## Mg2C (space group Fm-3m)
r²SCAN results
shear modulus: 89 GPa
Young's modulus: 205 GPa

## Hf3V2Ga6 (space group Pmmn)
r²SCAN results
shear modulus: 85.5 GPa
Young's modulus: 208 GPa
Poisson ratio: 0.22
density: 9.54 g/cm³
hydrostatic bulk modulus: 123 GPa
universal anisotropy index: 0.04